cubic antiperovskite BiNSr₃ | HSE06 with spin-orbit coupling | offset of the lowest direct bandgap above the fundamental bandgap (HSE06 hybrid functional with spin–orbit interaction) 0.00 eV | spin–orbit lowering of the HSE06 gap E_g 0.34 eV
α-silver antimony sulfide in C2/c, monoclinic | HSE06 with spin-orbit coupling | offset of the lowest direct bandgap above the fundamental bandgap (HSE06 hybrid functional with spin–orbit interaction) 0.15 eV | spin–orbit lowering of the HSE06 gap E_g 0.03 eV